Ca substituting for Nb in ferroelectric LiNbO3 (space group R3c) (1 in 8) was studied in r²SCAN, where its unit-cell edge length a equals 5.167 Å, its cell parameter along the c axis equals 14.14 Å, its average distance from the dopant site to its 6 nearest neighbors equals 2.269 Å and its change in cell volume per atom equals 3.262 %.